La2O3 (space group Pbcn) by HSE06 hybrid DFT -> calculated min. direct gap 5.41 eV, bandgap calculated with spin–orbit coupling (SOC) 5.37 eV; vs experiment: La2O3 (C-form, Ia-3): optical gap = 5.6 eV (film, onset of strong absorption, UV absorption edge); La2O3 (hexagonal, P-3m1): band gap = 5.8 eV
Rb3K2NaBr6 (space group C2/m) by r²SCAN+rVV10 -> calculated min. direct gap 4.84 eV